First-principles data

Calculations on VWS4 (P-6m2) with PBE+D3(BJ) yield a unit cell volume (Z = 1) of 101.5 Å³. With r2SCAN+U, we obtain for NaMnVCl6 (P-31c) a volume of the unit cell of 426.6 Å³ and a number of atoms in the cell of 18. With SevenNet-l3i5 (machine-learned potential), we obtain for HfSi2N4 (R3m) a cell volume V (hexagonal axes) of 424.9 Å³ and a number of formula units Z of 6. With r2SCAN, we obtain for HfZrN2 (R-3m) a cell volume V (hexagonal axes) of 141.6 Å³, a number of formula units Z of 3 and a volume per atom of 11.80 Å³. With r2SCAN+rVV10, we obtain for Ru2GaP (P21) a unit-cell volume (Z = 2) of 108.5 Å³. With vdW-DF-cx, we obtain for BaMg6Zn2 (P2/m) a volume of the conventional unit cell (Z = 1) of 227.2 Å³. Calculations on AlCu3 (R-3m) with r2SCAN yield a volume of the conventional unit cell (hexagonal axes) of 144.9 Å³ and a number of atoms in the cell of 12. Calculations on ZrCr2SiC4 (P3m1) with r2SCAN yield a unit cell volume of 92.26 Å³, a number of atoms in the cell of 8 and a volume per atom of 11.53 Å³. Calculations on MgCoGe2O6 (C2/c) with PBE+U yield a unit cell volume (40 atoms) of 454.0 Å³ and a volume per atom of 11.35 Å³. Calculations on ordered Ba0.5Sr1.5Pt (R3m) with PBEsol yield a unit cell volume (hexagonal axes, 18 atoms) of 686.7 Å³. With r2SCANh, we obtain for Li2Si(CN2)3 (R-3c) a cell volume V (hexagonal axes, Z = 6) of 690.5 Å³ and a volume per atom of 9.590 Å³. Calculations on Sr3InGeN2 (P21/m) with r2SCAN+rVV10 yield a volume of the conventional unit cell of 329.6 Å³, a number of atoms in the cell of 14 and a volume per atom of 23.54 Å³. With r2SCAN, we obtain for LiTiO(PO4) (lithium titanyl phosphate) (Aem2) a volume of the conventional unit cell of 349.4 Å³, a number of atoms in the cell of 32 and a volume per atom of 10.92 Å³. Calculations on CsK2P (Fm-3m) with r2SCAN+D3(BJ) yield a cell volume V of 516.2 Å³ and a number of atoms in the cell of 16. Calculations on bct indium with r2SCAN yield a cell volume of 53.31 Å³ and a number of atoms in the cell of 2. Calculations on InB4PSb3As (P1) with r2SCAN yield a cell volume of 181.5 Å³, a number of formula units Z of 1 and a volume per atom of 18.15 Å³.